Crystal, Symmetry, Case, Functional, Result
Y4AgBiS8, R3m, -, r2SCAN+rVV10, volume 26.0 Å³ per atom
Al5P4As, "I-4, no. 82", at 2 gigapascals, r2SCAN meta-GGA, lowest optical phonon at the zone centre (negative if imaginary) 147.4 cm⁻¹; mean lattice thermal conductivity at 300 K 50.99 W/(m K); lattice thermal conductivity across the c axis at 300 K 50.91 W/(m K); lattice thermal conductivity along the c axis at 300 K 51.14 W/(m K); mean lattice thermal conductivity at 300 K with a single isotope of each element 50.99 W/(m K)
Sr3ScRhO6, "R-3c, no. 167", -, r2SCAN meta-GGA, specific heat at 300 K 0.450 J/(g K)
RbEuS2, R-3m, -, r2SCAN+rVV10, permittivity at 633 nm (ε1) 3.9; permittivity at 633 nm (ε2) 1.8
In2Al3GaP6, "Cm, no. 8", -, r2SCAN meta-GGA, energy of formation -0.35 eV per atom
interface of In0.0625Al0.9375As0.5P0.5 with Ge on a (110) Ge substrate, -, -, HSE06+SOC, hole barrier from the first layer into the second -1.385 eV; computed first layer's gap 2.029 eV; computed second layer's gap 0.716 eV
Zr2SiAsS2, "P-4m2, no. 115", -, r2SCAN meta-GGA, colour CIELAB (L*) 71; colour CIELAB (a*) -2; colour CIELAB (b*) 1; colour CIELAB (C*) 2
CuBSe2, "Pna2_1, no. 33", -, r2SCAN meta-GGA, rms displacement along one axis at 298 K (Cu) 0.102 Å; rms displacement along one axis at 298 K (B) 0.081 Å; rms displacement along one axis at 298 K (Se) 0.074 Å
Rb4HBr2Cl, "P2/m, no. 10", -, r2SCAN+rVV10, "electrons per atom (filled shells, Rb 4p) 6.0; band centre from the valence band top (filled shells, Rb 4p) -10.30 eV; electrons per atom (filled shells, H 1s) 1.6; band centre from the valence band top (filled shells, H 1s) -0.12 eV; electrons per atom (filled shells, Br 4p) 5.8; band centre from the valence band top (filled shells, Br 4p) -1.95 eV"
KInO2, "P6_3/mmc, no. 194", -, LDA (VWN), mean electron mass 0.30 electron masses
ZrCu, Pm-3m, -, r2SCAN meta-GGA, root-mean-square Fermi velocity 5.24 10⁵ m/s; plasma frequency along a 4.60 eV; plasma frequency along b 4.60 eV; plasma frequency along c 4.60 eV
V3Co9Si4, "Pm-3m, no. 221", -, GGA-PBEsol, net moment 0.68 μB per atom